[r²SCAN+rVV10] cubic ZnGa₂O₄(100) with a rock-salt TbAs(100) overlayer: shortest interatomic distance across the interface = 2.15 angstrom
[r²SCAN+rVV10] CsK2BS3 in Pmmn: shortest B–S bond length = 1.82 angstrom, shortest K–S bond length = 3.06 angstrom, shortest Cs–S bond length = 3.61 angstrom
[r2SCAN] Au₄Nb in C2/m: D(E) averaged from about 0.4 eV below to about 0.4 eV above EF = 0.712 states/eV per atom, G_VRH = 24.04 GPa, VRH Young's modulus = 68.96 GPa, highest Γ-point phonon frequency of the simulation cell = 173.3 1/cm, Voigt-Reuss-Hill Poisson ratio ν_VRH = 0.434, vL (polycrystal) = 3.503 km s⁻¹
[r2SCAN] Fe₅Sn₇ in I4mm: D(EF) = 0.51 per eV per atom
[r²SCAN+rVV10] Cl₂CsFLi₂ in Cmcm: Cs 5p orbital occupancy per atom = 6.0, occupied Cs 5p band center relative to the valence band maximum = -5.68 eV, Cl 3p orbital occupancy per atom = 5.8, occupied Cl 3p band center relative to the valence band maximum = -0.62 eV, F 2p orbital occupancy per atom = 5.9, occupied F 2p band center relative to the valence band maximum = -2.92 eV
[r²SCAN-L] Au₄GeSb₂Sn in Imma (remark: doubtful: it includes the strain energy of another functional's geometry): formation energy = 0.0 eV per atom
[r²SCAN+rVV10 shifted to the HSE06 gap] F₄O₂Zn₂ in C2/m: n(589 nm) at 10° from the a axis = 1.36, refractive index nb at 589 nm = 1.40, refractive index approximately perpendicular to (001) at a wavelength of 589 nm = 1.48
[r2SCAN] GaSb₂Sc₅ in I4/mcm: total spin magnetic moment with spin-orbit coupling = 4.05 μB per formula unit
[r2SCAN] Ti3MnNi2Al3 in P-62m: MFA critical temperature Tc = 57 K, energy width of the spin-wave spectrum = 186 meV
[PBEsol] Sc5Co4Si10 in P4/mbm: superconducting gap parameter Δ = 0.35 meV, relative variation of the superconducting energy gap Δ = 90 %, London length λL = 84 nm, coherence length = 130 nm, phonon-enhanced Sommerfeld coefficient = 30 mJ/(K² mol of formula units), density of states at the Fermi level for both spins = 0.43 per eV per atom
[r2SCAN] AlGaLaZn₂ in Imm2: shortest Zn–Ga bond length = 2.49 angstrom, shortest Zn–Al bond length = 2.56 angstrom, NN Zn–Zn separation = 2.56 angstrom, shortest La–Ga bond length = 3.23 angstrom
[r2SCAN] Na₃PuSe₆V₂ in C2/m: computed Eg = 0.1 eV